DFT results

- Zr3TiZn2 (P4/mmm, #123): r2SCAN conventional cell volume 115.4 Å³, number of formula units Z 1, volume per atom 19.23 Å³
- NiCO3 (R-3c): PBE cell volume (hexagonal axes, 30 atoms) 276.9 Å³
- WRuSi (F-43m): PBEsol unit-cell volume (Z = 4) 192.1 Å³
- KAl8SnBi2Sb7 (R3m, #160): r2SCAN volume of the conventional unit cell (hexagonal axes, Z = 3) 1784 Å³
- Sc4InYN6 (C2/m): PET-OMat-S (machine-learned potential) unit cell volume (Z = 2) 295.9 Å³
- Ba3Re2MnO9 (P6_3/mmc, #194): PBE+U unit-cell volume (Z = 2) 429.9 Å³
- Ir2Cu2Rh (C2/m): r2SCAN cell volume V (Z = 2) 132.4 Å³, volume per atom 13.24 Å³
- Li3PbBi3ZnCl16 (P2): r2SCAN+rVV10 cell volume 574.1 Å³, number of formula units Z 1
- Pb2MgGeSe4 (Pmm2, #25): PBEsol unit cell volume (Z = 1) 198.1 Å³, volume per atom 24.76 Å³
- Cd6TeS5 (P31m): PBEsol volume of the conventional unit cell (Z = 1) 314.2 Å³
- Ni6CuB2 (Immm): r2SCAN conventional cell volume (Z = 4) 338.8 Å³, volume per atom 9.410 Å³
- La4In2O (I4/mmm, #139): PBEsol unit cell volume 402.3 Å³, number of formula units Z 2
- TiWSe4 (P-6m2, #187): PBE+D3(BJ) volume of the unit cell (6 atoms) 122.4 Å³
- cesium uranate (Cs2UO4) (Cmmm, #65): HSE06 cell volume V (14 atoms) 376.3 Å³
- indium arsenide (InAs) (Immm, #71): PBEsol unit cell volume 90.31 Å³, number of atoms in the cell 4, volume per atom 22.58 Å³
- CsPbIrH6 (P3m1): LDA unit cell volume 127.9 Å³, number of formula units Z 1